Computed values

When O2Ti [No. 11] is calculated with DFT-r2SCAN, the unit cell volume (Z = 6) is 209.0 Å³ and the volume per atom is 11.61 Å³.
When AlBCdS4 [No. 82] is calculated with r²SCAN+rVV10, the unit cell volume (14 atoms) is 283.4 Å³ and the volume per atom is 20.24 Å³.
When In2MgN4Sn [No. 121] is calculated with DFT-r2SCAN, the unit cell volume (Z = 2) is 236.2 Å³ and the volume per atom is 14.76 Å³.
When BaV4O10·4H2O [No. 2] is calculated with r²SCAN+U, the unit-cell volume (Z = 1) is 283.0 Å³.
We ran DFT-r2SCAN on GeHf2SiTe2 [No. 115] (remark: doubtful: it relaxed to a cell whose proportions differ from the given one's by over 8%) and found that its unit cell volume (6 atoms) is 139.4 Å³.
We ran MACE-MPA-0 (machine-learned potential) on HfZrO4 [Pc] and found that its conventional cell volume (12 atoms) is 144.4 Å³.
We ran DFT-r2SCAN on UOF4 [R3m] and found that its unit-cell volume (hexagonal axes) is 876.4 Å³ and its number of atoms in the cell is 54.
We ran DFT-r2SCAN on AuIn3Pd12 [No. 123] and found that its cell volume V is 254.8 Å³, its number of atoms in the cell is 16 and its volume per atom is 15.92 Å³.
When cubic perovskite MgO3Ti is calculated with rigid-ion Morse (force field), the conventional cell volume is 55.34 Å³, the number of formula units Z is 1 and the volume per atom is 11.07 Å³.
We ran MACE-MPA-0 (machine-learned potential) on Dy3GeSi2Zn3 [No. 189] and found that its unit cell volume is 175.4 Å³ and its number of atoms in the cell is 9.
When tetragonal WSi2 [I4/mmm] is calculated with MACE-MPA-0 (machine-learned potential), the volume of the conventional unit cell is 81.06 Å³, the number of atoms in the cell is 6 and the volume per atom is 13.51 Å³.
When Ag2Ta3 [No. 69] is calculated with DFT-PBEsol, the cell volume is 343.3 Å³ and the number of atoms in the cell is 20.
We ran DFT-PBEsol on CIn [No. 186] and found that its unit-cell volume (4 atoms) is 66.45 Å³ and its volume per atom is 16.61 Å³.
When CaLi2Pt [No. 123] is calculated with DFT-PBEsol, the volume of the unit cell is 75.13 Å³, the number of formula units Z is 1 and the volume per atom is 18.78 Å³.
When As3Au4Ba [No. 123] is calculated with DFT-r2SCAN, the unit-cell volume (Z = 1) is 177.2 Å³ and the volume per atom is 22.15 Å³.
When Al2B2GaP5 [No. 8] is calculated with DFT-r2SCAN, the unit cell volume (20 atoms) is 332.3 Å³.
We ran DFT-PBE on AlO6Y3 [No. 8] and found that its unit-cell volume (20 atoms) is 297.1 Å³ and its volume per atom is 14.85 Å³.
When Hf2TiN3 [I4/mmm] is calculated with PET-OMAD-S (machine-learned potential), the unit cell volume is 129.6 Å³ and the number of atoms in the cell is 12.
We ran PET-MAD-S 1.6 (machine-learned potential) on IrTiZn2 [No. 11] and found that its cell volume is 115.5 Å³ and its number of formula units Z is 2.
When zinc-blende AsGa is calculated with DFT-PBE, the volume of the conventional unit cell (Z = 4) is 190.1 Å³.
When Au3Ni4 [No. 139] is calculated with DFT-r2SCAN, the cell volume V (14 atoms) is 190.3 Å³ and the volume per atom is 13.59 Å³.
We ran GFN1-xTB (tight binding) on AsGa4P3 [No. 38] and found that its unit cell volume is 365.2 Å³ and its number of formula units Z is 2.
When WPtAg [P4/nmm] is calculated with DFT-PBEsol, the volume of the conventional unit cell (6 atoms) is 94.03 Å³.
When NiTi3 [No. 194] is calculated with MACE-MPA-0 (machine-learned potential), the cell volume V is 120.3 Å³ and the number of formula units Z is 2.